Calculated properties

rhombohedral CuScTe2 (space group #160), electron transport by HSE06 with spin–orbit coupling => Seebeck coefficient at 900 K and a carrier concentration of 1e+18 cm⁻³ 31 μV K⁻¹, Seebeck coefficient at 900 K and a carrier concentration of 1e+19 cm⁻³ -153 μV K⁻¹, Seebeck coefficient at 900 K and a carrier concentration of 1e+20 cm⁻³ -302 μV K⁻¹, Seebeck coefficient at 900 K and a carrier concentration of 1e+21 cm⁻³ -135 μV K⁻¹
rhombohedral Mg3Ga2Se6 (space group #146), electron transport by HSE06 with spin–orbit coupling => Seebeck coefficient at 900 K and a carrier concentration of 1e+18 cm⁻³ -463 μV K⁻¹, Seebeck coefficient at 900 K and a carrier concentration of 1e+19 cm⁻³ -269 μV K⁻¹, Seebeck coefficient at 900 K and a carrier concentration of 1e+20 cm⁻³ -108 μV K⁻¹
YbCdGe (space group P-62m), holes by r²SCAN with spin–orbit coupling (remark: The undoped crystal's own electrons and holes change the coefficient by 10 μV/K or more up to 10²¹ per cm³ at 300 K, up to 10²¹ at 600 K and up to 10²¹ at 900 K, and the second set's often at heavier doping and lower temperature too. Those values, of which some even have their sign reversed, hang on the overlap, and on giving electrons and holes the same relaxation time. r2SCAN can close a real gap) => Seebeck coefficient at 900 K and a carrier concentration of 1e+18 cm⁻³ -101 μV K⁻¹, Seebeck coefficient at 900 K and a carrier concentration of 1e+19 cm⁻³ -101 μV K⁻¹, Seebeck coefficient at 900 K and a carrier concentration of 1e+20 cm⁻³ -102 μV K⁻¹, Seebeck coefficient at 900 K and a carrier concentration of 1e+21 cm⁻³ -111 μV K⁻¹
GaAlO2 (space group R-3m), electrons by HSE06 with spin–orbit coupling => Seebeck coefficient at 900 K and a carrier concentration of 1e+18 cm⁻³ 55 μV K⁻¹, Seebeck coefficient at 900 K and a carrier concentration of 1e+19 cm⁻³ 39 μV K⁻¹, Seebeck coefficient at 900 K and a carrier concentration of 1e+20 cm⁻³ -128 μV K⁻¹, Seebeck coefficient at 900 K and a carrier concentration of 1e+21 cm⁻³ -112 μV K⁻¹
CdAlBiTe (space group R3m), holes by r²SCAN with spin–orbit coupling (remark: The undoped crystal's own electrons and holes change the coefficient by 10 μV/K or more up to 10¹⁸ per cm³ at 300 K, up to 10¹⁹ at 600 K and up to 10¹⁹ at 900 K, and the second set's often at heavier doping and lower temperature too. Those values, of which some even have their sign reversed, hang on the gap, and on giving electrons and holes the same relaxation time. r2SCAN can close a real gap. HSE06 gives these bands a gap of 0.08 eV) => Seebeck coefficient at 900 K and a carrier concentration of 1e+18 cm⁻³ -33 μV K⁻¹, Seebeck coefficient at 900 K and a carrier concentration of 1e+19 cm⁻³ 122 μV K⁻¹, Seebeck coefficient at 900 K and a carrier concentration of 1e+20 cm⁻³ 150 μV K⁻¹
orthorhombic Ga5P3Se3 (space group #25), positive charge carriers (holes) by r²SCAN with spin–orbit coupling (remark: The undoped crystal's own electrons and holes change the coefficient by 10 μV/K or more up to 10¹⁸ per cm³ at 900 K, and the second set's often at heavier doping and lower temperature too. Those values hang on the gap, and on giving electrons and holes the same relaxation time. r2SCAN usually makes a gap too narrow. HSE06 gives these bands a gap of 1.58 eV) => Seebeck coefficient at 900 K and a carrier concentration of 1e+18 cm⁻³ 603 μV K⁻¹, Seebeck coefficient at 900 K and a carrier concentration of 1e+19 cm⁻³ 435 μV K⁻¹, Seebeck coefficient at 900 K and a carrier concentration of 1e+20 cm⁻³ 239 μV K⁻¹, Seebeck coefficient at 900 K and a carrier concentration of 1e+21 cm⁻³ 65 μV K⁻¹
Zn4SeS3 (space group R3m), electrons by HSE06 with spin–orbit coupling => Seebeck coefficient at 900 K and a carrier concentration of 1e+18 cm⁻³ -425 μV K⁻¹, Seebeck coefficient at 900 K and a carrier concentration of 1e+19 cm⁻³ -233 μV K⁻¹, Seebeck coefficient at 900 K and a carrier concentration of 1e+20 cm⁻³ -84 μV K⁻¹
triclinic K3ReO2(CN)4 (space group #2), positive charge carriers (holes) by r²SCAN with spin–orbit coupling (remark: The holes are so heavy that they may hop rather than move in bands, which the calculation assumes) => Seebeck coefficient at 900 K and a carrier concentration of 1e+18 cm⁻³ 774 μV K⁻¹, Seebeck coefficient at 900 K and a carrier concentration of 1e+19 cm⁻³ 576 μV K⁻¹, Seebeck coefficient at 900 K and a carrier concentration of 1e+20 cm⁻³ 376 μV K⁻¹, Seebeck coefficient at 900 K and a carrier concentration of 1e+21 cm⁻³ 167 μV K⁻¹
trigonal BaCu2GeS4 (space group #152), positive charge carriers (holes) by HSE06 with spin–orbit coupling => Seebeck coefficient at 900 K and a carrier concentration of 1e+18 cm⁻³ 684 μV K⁻¹, Seebeck coefficient at 900 K and a carrier concentration of 1e+19 cm⁻³ 486 μV K⁻¹, Seebeck coefficient at 900 K and a carrier concentration of 1e+20 cm⁻³ 292 μV K⁻¹, Seebeck coefficient at 900 K and a carrier concentration of 1e+21 cm⁻³ 129 μV K⁻¹
tetragonal MgHfPt2Sb2 (space group #122), positive charge carriers (holes) by HSE06 with spin–orbit coupling => Seebeck coefficient at 900 K and a carrier concentration of 1e+18 cm⁻³ 39 μV K⁻¹, Seebeck coefficient at 900 K and a carrier concentration of 1e+19 cm⁻³ 146 μV K⁻¹, Seebeck coefficient at 900 K and a carrier concentration of 1e+20 cm⁻³ 172 μV K⁻¹
tetragonal copper magnesium tin selenide (Cu2MgSnSe4) (space group #111), electron transport by r²SCAN with spin–orbit coupling (remark: The undoped crystal's own electrons and holes change the coefficient by 10 μV/K or more up to 10¹⁹ per cm³ at 300 K, up to 10²⁰ at 600 K and up to 10²⁰ at 900 K, and the second set's often at heavier doping and lower temperature too. Those values, of which some even have their sign reversed, hang on the overlap, and on giving electrons and holes the same relaxation time. r2SCAN can close a real gap. HSE06 gives these bands a gap of 0.40 eV) => Seebeck coefficient at 900 K and a carrier concentration of 1e+18 cm⁻³ -11 μV K⁻¹, Seebeck coefficient at 900 K and a carrier concentration of 1e+19 cm⁻³ -16 μV K⁻¹, Seebeck coefficient at 900 K and a carrier concentration of 1e+20 cm⁻³ -54 μV K⁻¹
rhombohedral BiSc3(BO3)4 (space group #155), electron transport by HSE06 with spin–orbit coupling => Seebeck coefficient at 900 K and a carrier concentration of 1e+18 cm⁻³ -779 μV K⁻¹, Seebeck coefficient at 900 K and a carrier concentration of 1e+19 cm⁻³ -581 μV K⁻¹, Seebeck coefficient at 900 K and a carrier concentration of 1e+20 cm⁻³ -382 μV K⁻¹, Seebeck coefficient at 900 K and a carrier concentration of 1e+21 cm⁻³ -182 μV K⁻¹
tetragonal lithium oxide (Li2O) (space group #136), electron transport by r²SCAN with spin–orbit coupling => Seebeck coefficient at 900 K and a carrier concentration of 1e+18 cm⁻³ -634 μV K⁻¹, Seebeck coefficient at 900 K and a carrier concentration of 1e+19 cm⁻³ -436 μV K⁻¹, Seebeck coefficient at 900 K and a carrier concentration of 1e+20 cm⁻³ -243 μV K⁻¹, Seebeck coefficient at 900 K and a carrier concentration of 1e+21 cm⁻³ -87 μV K⁻¹
triclinic C12H12CdCl2N2O2 (space group #2), electron transport by r²SCAN with spin–orbit coupling => Seebeck coefficient at 900 K and a carrier concentration of 1e+18 cm⁻³ -710 μV K⁻¹, Seebeck coefficient at 900 K and a carrier concentration of 1e+19 cm⁻³ -512 μV K⁻¹, Seebeck coefficient at 900 K and a carrier concentration of 1e+20 cm⁻³ -313 μV K⁻¹, Seebeck coefficient at 900 K and a carrier concentration of 1e+21 cm⁻³ -111 μV K⁻¹
monoclinic hydrogen trititanate (Ti3O5(OH)2) (space group #12), positive charge carriers (holes) by r²SCAN with spin–orbit coupling (remark: The holes are so heavy that they may hop rather than move in bands, which the calculation assumes) => Seebeck coefficient at 900 K and a carrier concentration of 1e+18 cm⁻³ 878 μV K⁻¹, Seebeck coefficient at 900 K and a carrier concentration of 1e+19 cm⁻³ 680 μV K⁻¹, Seebeck coefficient at 900 K and a carrier concentration of 1e+20 cm⁻³ 482 μV K⁻¹, Seebeck coefficient at 900 K and a carrier concentration of 1e+21 cm⁻³ 284 μV K⁻¹
triclinic Ba3SrSi8O8N8 (space group #1), electron transport by HSE06 with spin–orbit coupling => Seebeck coefficient at 900 K and a carrier concentration of 1e+18 cm⁻³ -616 μV K⁻¹, Seebeck coefficient at 900 K and a carrier concentration of 1e+19 cm⁻³ -418 μV K⁻¹, Seebeck coefficient at 900 K and a carrier concentration of 1e+20 cm⁻³ -220 μV K⁻¹, Seebeck coefficient at 900 K and a carrier concentration of 1e+21 cm⁻³ -66 μV K⁻¹
monoclinic Co2PdNb4Se12 (space group #12), positive charge carriers (holes) by r²SCAN with spin–orbit coupling (remark: The undoped crystal's own electrons and holes change the coefficient by 10 μV/K or more up to 10²⁰ per cm³ at 300 K, up to 10²¹ at 600 K and up to 10²¹ at 900 K, and the second set's often at heavier doping and lower temperature too. Those values, of which some even have their sign reversed, hang on the overlap, and on giving electrons and holes the same relaxation time. r2SCAN can close a real gap) => Seebeck coefficient at 900 K and a carrier concentration of 1e+20 cm⁻³ -6 μV K⁻¹, Seebeck coefficient at 900 K and a carrier concentration of 1e+21 cm⁻³ 32 μV K⁻¹
hexagonal BaNb4O11 (space group #182), positive charge carriers (holes) by r²SCAN with spin–orbit coupling => Seebeck coefficient at 900 K and a carrier concentration of 1e+18 cm⁻³ 827 μV K⁻¹, Seebeck coefficient at 900 K and a carrier concentration of 1e+19 cm⁻³ 629 μV K⁻¹, Seebeck coefficient at 900 K and a carrier concentration of 1e+20 cm⁻³ 430 μV K⁻¹, Seebeck coefficient at 900 K and a carrier concentration of 1e+21 cm⁻³ 232 μV K⁻¹
monoclinic AgTiO(AsO4) (space group #15), positive charge carriers (holes) by HSE06 with spin–orbit coupling (remark: The holes are so heavy that they may hop rather than move in bands, which the calculation assumes) => Seebeck coefficient at 900 K and a carrier concentration of 1e+18 cm⁻³ 816 μV K⁻¹, Seebeck coefficient at 900 K and a carrier concentration of 1e+19 cm⁻³ 618 μV K⁻¹, Seebeck coefficient at 900 K and a carrier concentration of 1e+20 cm⁻³ 419 μV K⁻¹, Seebeck coefficient at 900 K and a carrier concentration of 1e+21 cm⁻³ 219 μV K⁻¹
tetragonal La2MgO4 (space group #139), electron transport by HSE06 with spin–orbit coupling => Seebeck coefficient at 900 K and a carrier concentration of 1e+18 cm⁻³ -548 μV K⁻¹, Seebeck coefficient at 900 K and a carrier concentration of 1e+19 cm⁻³ -351 μV K⁻¹, Seebeck coefficient at 900 K and a carrier concentration of 1e+20 cm⁻³ -167 μV K⁻¹
CaLa2O4 (space group Pnma), electrons by HSE06 with spin–orbit coupling => Seebeck coefficient at 900 K and a carrier concentration of 1e+18 cm⁻³ -656 μV K⁻¹, Seebeck coefficient at 900 K and a carrier concentration of 1e+19 cm⁻³ -459 μV K⁻¹, Seebeck coefficient at 900 K and a carrier concentration of 1e+20 cm⁻³ -264 μV K⁻¹, Seebeck coefficient at 900 K and a carrier concentration of 1e+21 cm⁻³ -91 μV K⁻¹
tetragonal Y2VO4(AsO4) (space group #119), electron transport by r²SCAN with spin–orbit coupling => Seebeck coefficient at 900 K and a carrier concentration of 1e+18 cm⁻³ -753 μV K⁻¹, Seebeck coefficient at 900 K and a carrier concentration of 1e+19 cm⁻³ -555 μV K⁻¹, Seebeck coefficient at 900 K and a carrier concentration of 1e+20 cm⁻³ -358 μV K⁻¹, Seebeck coefficient at 900 K and a carrier concentration of 1e+21 cm⁻³ -170 μV K⁻¹
orthorhombic BaGa2Se2S2 (space group #66), electron transport by HSE06 with spin–orbit coupling => Seebeck coefficient at 900 K and a carrier concentration of 1e+18 cm⁻³ -547 μV K⁻¹, Seebeck coefficient at 900 K and a carrier concentration of 1e+19 cm⁻³ -352 μV K⁻¹, Seebeck coefficient at 900 K and a carrier concentration of 1e+20 cm⁻³ -180 μV K⁻¹, Seebeck coefficient at 900 K and a carrier concentration of 1e+21 cm⁻³ -74 μV K⁻¹
AgPdAuF6 (space group P42nm), electrons by HSE06 with spin–orbit coupling => Seebeck coefficient at 900 K and a carrier concentration of 1e+18 cm⁻³ -539 μV K⁻¹, Seebeck coefficient at 900 K and a carrier concentration of 1e+19 cm⁻³ -547 μV K⁻¹, Seebeck coefficient at 900 K and a carrier concentration of 1e+20 cm⁻³ -361 μV K⁻¹, Seebeck coefficient at 900 K and a carrier concentration of 1e+21 cm⁻³ -177 μV K⁻¹